HfNi2Si2 in I4/mmm, Fe dopant on a Si site (Fe_Si), on 1 of 10 sublattice sites
functional: PBEsol
ΔE_sub: 2.32 eV

LuCuIn in P31m, Ca dopant on a Lu site (Ca_Lu), on 1 of 9 sublattice sites
functional: optB88-vdW
remark: doubtful: it includes the strain energy of another functional's geometry
ΔE_sub: 0.11 eV

MgCr4S8 in R-3m, Ti dopant on a Cr site (Ti_Cr) (site 2 of 2), on 1 of 8 sublattice sites
functional: PBEsol
ΔE_sub: -2.25 eV

Rb2KTlBr4 in P2/m, Te dopant on a Br site (Te_Br) (next to 2 K, 3 Rb and 1 Tl), on 1 of 16 sublattice sites
functional: TM
remark: doubtful: it includes the strain energy of another functional's geometry
ΔE_sub: 2.99 eV

ScNiCu in I4mm, Pd dopant on a Cu site (Pd_Cu), on 1 of 9 sublattice sites
functional: r²SCAN+rVV10
ΔE_sub: -0.74 eV

RuPtNiAl3 in P4mm, Zn substituting for Pt, 1 in 4
functional: HSE06
ΔE_sub: 2.33 eV

CsK2Sb in Fm-3m, Na substituting for Cs, 1 in 8
functional: LAK
remark: doubtful: it includes the strain energy of another functional's geometry
ΔE_sub: 0.62 eV

TiAl2 in C2/m, Cd dopant on a Ti site (Cd_Ti), on 1 of 18 sublattice sites
functional: PBEsol
remark: doubtful: it relaxed to a cell whose proportions differ from the given one's by over 8%
ΔE_sub: 2.21 eV

CaNi4Ga8 in C2/m, Al dopant on a Ni site (Al_Ni), on 1 of 8 sublattice sites
functional: PBEsol
ΔE_sub: 0.98 eV

Mo3Al2C in P4132, In substituting for Al, 1 in 8
functional: r²SCAN+SOC
ΔE_sub: 1.10 eV

InSb in P3m1, Ir dopant on an In site (Ir_In), on 1 of 18 sublattice sites
functional: r2SCAN
remark: doubtful
ΔE_sub: 1.79 eV

CdZnSeTe in I212121, Bi dopant on a Se site (Bi_Se) (site 2 of 2), on 1 of 8 sublattice sites
functional: HSE06
remark: doubtful: it includes the strain energy of another functional's geometry
ΔE_sub: 2.55 eV

Ba3Ti2O6 in I4/mmm, Sn dopant on a Ti site (Sn_Ti), on 1 of 6 sublattice sites
functional: PBEsol
remark: doubtful: it relaxed to a cell whose proportions differ from the given one's by over 8%
ΔE_sub: 3.29 eV

Zr2Sn2PtS10 in P-3m1, In substituting for Zr, 1 in 6
functional: PET-OMat-S+D3(BJ) (machine-learned potential)
ΔE_sub: 4.15 eV

V3W in P4/mmm, Nb dopant on a W site (Nb_W), on 1 of 8 sublattice sites
functional: PBEsol
ΔE_sub: 0.42 eV

MgZnO2 in P2/m, Se substituting for O (next to 4 Mg and 2 Zn), 1 in 16
functional: LDA
remark: doubtful: it includes the strain energy of another functional's geometry
ΔE_sub: 6.34 eV

ZrIBr2 in Cmcm, S dopant on a Br site (S_Br), on 1 of 16 sublattice sites
functional: PET-OMAD-S (machine-learned potential)
remark: doubtful: it includes the strain energy of another functional's geometry
ΔE_sub: 0.14 eV

Pd2SbTe3 in P-3, Nb dopant on a Sb site (Nb_Sb), on 1 of 6 sublattice sites
functional: LAK
remark: doubtful: it includes the strain energy of another functional's geometry
ΔE_sub: 1.13 eV

Ta5Al3 in Cmmm, Si substituting for Al (next to 4 Al and 8 Ta), 1 in 12
functional: LDA
remark: doubtful: it includes the strain energy of another functional's geometry
ΔE_sub: -0.34 eV